Computed values

Formula; Space group; Case; Functional; Remark; Result
Na₃OsN₃; No. 63; -; r2SCAN shifted to the HSE06 gap; -; "static refractive index n(0) 2.03; optical dielectric constant 4.13; refractive index at 589 nm 2.11; long-wavelength Δn 0.341; 589 nm birefringence 0.368; Abbe number 18"
Ni₂IrZn₆; No. 164; -; r2SCAN; elastically unstable; ρ 10.1 g/cm^3
silver nickelate; No. 15; (001) facet, film 7.4 angstroms in thickness; PBEsol+DMFT; -; "long-time d-shell moment in the paramagnet (maximum over sites) 1.222 μB; maximum short-time (τ = 0) d-shell moment 1.552 μB"
orthorhombic LaGaO3; Pnma; Ga on La's site; r2SCAN with HSE06 band edges; -; "E_ZPL (hole capture, initial charge -2) 3.46 eV; reorganisation energy λ for hole capture by a centre of charge -2 1.60 eV; average phonon energy for hole capture in charge state -2 36 meV; Huang–Rhys factor S (lower bound, hole capture, q = -2) 44.4; classical barrier for nonradiative hole capture in charge state -2 0.54 eV; free-to-bound emission peak (radiative hole capture, initial q = -2) 1.86 eV"
Pd₄Au₃Ge; No. 139; -; r2SCAN; -; maximum ρλ over the transport axes 12.8 ×10⁻¹⁶ Ω m²
CsMnSe₂; No. 71; -; r2SCAN+rVV10; -; total magnetic moment per atom 0.0 Bohr magnetons per atom
Sc₃PN; No. 63; -; r2SCAN; -; "average net Bader charge per Sc atom 1.47 e; average net Bader charge per P atom -2.16 e; average net Bader charge per N atom -2.04 e"
Ca₃MgN₂; No. 12; -; r2SCAN+rVV10; -; "number of electrons in occupied 2p states per N atom 4.9; centre of gravity of the occupied N 2p states with respect to the Fermi energy -2.38 eV"